Computed values

Co3Al4 (space group R-3m) was studied in Meep, on r2SCAN, where its 193 nm extinction ratio as a wire-grid polarizer equals 23.6 dB and its TM transmittance of the wire-grid polarizer at 193 nm equals 31 %.

Cs2SnI6 (space group Fm-3m) (gap: G0W0, wavelength: 193, period: 100, width: 30, height: 150) was studied in Meep, on r2SCAN with the gap of G0W0@r2SCAN, where its 193 nm extinction ratio as a wire-grid polarizer equals 18.2 dB and its TM transmittance of the wire-grid polarizer at 193 nm equals 39 %.

YGeH (space group Cmcm) was studied in Meep, on r2SCAN, where its 193 nm extinction ratio as a wire-grid polarizer equals 17.0 dB and its TM transmittance of the wire-grid polarizer at 193 nm equals 30 %.

ilmenite-type ZnTiO3 (space group R-3) was studied in Meep, on r2SCAN with the gap of HSE06, where its 193 nm extinction ratio as a wire-grid polarizer equals 40.1 dB and its TM transmittance of the wire-grid polarizer at 193 nm equals 28 %.

Li2SnSe2Cl2 (space group R-3m) (gap: G0W0, wavelength: 193, period: 100, width: 30, height: 150) was studied in Meep, on r2SCAN with the gap of G0W0@r2SCAN, where its 193 nm extinction ratio as a wire-grid polarizer equals 26.6 dB and its TM transmittance of the wire-grid polarizer at 193 nm equals 28 %.

Zn4In15GaO4N16 (space group P1) (gap: own, wavelength: 193, period: 100, width: 30, height: 150) was studied in Meep, on r2SCAN+rVV10, where its 193 nm extinction ratio as a wire-grid polarizer equals 28.4 dB and its TM transmittance of the wire-grid polarizer at 193 nm equals 31 %.